DFT results

[r2SCAN+rVV10 and r2SCAN] Ca[B(OH)₄]₂·2H₂O in P2/c: vibrational frequency with the highest IR intensity = 3267 cm-1, intensity of the strongest IR band = 5389 km/mol, infrared intensity sum = 24354 km/mol, maximum polar LO phonon wavenumber = 3601 cm-1
[r2SCAN and HSE06] Gd₂TiO₅ in P2₁/c: vibrational frequency with the highest IR intensity = 666 cm-1, intensity of the strongest IR band = 1196 km/mol, infrared intensity sum = 7554 km/mol, maximum polar LO phonon wavenumber = 856 cm-1
[r2SCAN+rVV10 and r2SCAN] BaTe₃ in P4̄2₁m: vibrational frequency with the highest IR intensity = 84 cm-1, intensity of the strongest IR band = 182 km/mol, infrared intensity sum = 579 km/mol, maximum polar LO phonon wavenumber = 167 cm-1
[r2SCAN and HSE06] Gd2ZrO5 in Cmcm: vibrational frequency with the highest IR intensity = 366 cm-1, intensity of the strongest IR band = 2232 km/mol, infrared intensity sum = 8063 km/mol, maximum polar LO phonon wavenumber = 758 cm-1
[r2SCAN and HSE06] BaCu₂(PO₄)₂ in P1̄: vibrational frequency with the highest IR intensity = 1024 cm-1, intensity of the strongest IR band = 1161 km/mol, infrared intensity sum = 7621 km/mol, maximum polar LO phonon wavenumber = 1181 cm-1
[DFT-r2SCAN] Tl₂Zn(H₂P₂O₇)₂·2H₂O in P1̄: vibrational frequency with the highest IR intensity = 2617 cm-1, intensity of the strongest IR band = 8638 km/mol, infrared intensity sum = 37256 km/mol, maximum polar LO phonon wavenumber = 3451 cm-1
[r2SCAN+U and HSE06] libethenite-type Co₂(PO₄)(OH): vibrational frequency with the highest IR intensity = 997 cm-1, intensity of the strongest IR band = 1095 km/mol, infrared intensity sum = 5273 km/mol, maximum polar LO phonon wavenumber = 3766 cm-1
[DFT-r2SCAN] ZnS in P3m1: vibrational frequency with the highest IR intensity = 274 cm-1, intensity of the strongest IR band = 341 km/mol, infrared intensity sum = 534 km/mol, maximum polar LO phonon wavenumber = 343 cm-1 [expt.: ZnS (phase not stated): zone-centre LO phonon = 351 cm⁻¹ (Raman scattering)]
[DFT-r2SCAN] Ba2SrWO6 in R-3: vibrational frequency with the highest IR intensity = 556 cm-1, intensity of the strongest IR band = 2842 km/mol, infrared intensity sum = 10340 km/mol, maximum polar LO phonon wavenumber = 698 cm-1
[DFT-r2SCAN] FeTiTe in F4̄3m: vibrational frequency with the highest IR intensity = 268 cm-1, intensity of the strongest IR band = 3406 km/mol, infrared intensity sum = 3423 km/mol, maximum polar LO phonon wavenumber = 363 cm-1
[DFT-r2SCAN] BaCu₂S₂ in I4/mmm: vibrational frequency with the highest IR intensity = 146 cm-1, intensity of the strongest IR band = 970 km/mol, infrared intensity sum = 1485 km/mol, maximum polar LO phonon wavenumber = 232 cm-1
[DFT-r2SCAN] LaAl₃O₆ in C2/c: vibrational frequency with the highest IR intensity = 846 cm-1, intensity of the strongest IR band = 911 km/mol, infrared intensity sum = 7034 km/mol, maximum polar LO phonon wavenumber = 1017 cm-1
[r2SCAN+U and HSE06] LiMnTiF₆ in P321: vibrational frequency with the highest IR intensity = 445 cm-1, intensity of the strongest IR band = 654 km/mol, infrared intensity sum = 3128 km/mol, maximum polar LO phonon wavenumber = 629 cm-1
[DFT-r2SCAN] Ruddlesden-Popper Sr2TiO4 in I4/mmm: vibrational frequency with the highest IR intensity = 135 cm-1, intensity of the strongest IR band = 4272 km/mol, infrared intensity sum = 9953 km/mol, maximum polar LO phonon wavenumber = 727 cm-1
[r2SCAN+U and HSE06] CsMnP4O12 in P21: vibrational frequency with the highest IR intensity = 923 cm-1, intensity of the strongest IR band = 1927 km/mol, infrared intensity sum = 13945 km/mol, maximum polar LO phonon wavenumber = 1351 cm-1
[r2SCAN+rVV10 and r2SCAN] BaBi₂SnS₆ in R3: vibrational frequency with the highest IR intensity = 158 cm-1, intensity of the strongest IR band = 1627 km/mol, infrared intensity sum = 8133 km/mol, maximum polar LO phonon wavenumber = 319 cm-1